{"formula": "amorphous Al42Si36Hf22 oxynitride with 21% N", "xc": "r²SCAN+rVV10", "remark": "a learned potential made the glass", "average Born effective charge of Al [e]": 2.84, "average Born effective charge of Hf [e]": 4.43, "average Born effective charge of N [e]": -2.37, "average Born effective charge of O [e]": -1.99, "average Born effective charge of Si [e]": 3.30}